First-principles data

With r2SCAN meta-GGA, we obtain for LaNiAgGe2 (I-4m2) a mean Bader basin volume V_Bader of La of 21.9 Å^3, a mean Bader basin volume V_Bader of Ni of 15.4 Å^3, a mean Bader basin volume V_Bader of Ag of 18.8 Å^3 and a mean Bader basin volume V_Bader of Ge of 19.7 Å^3.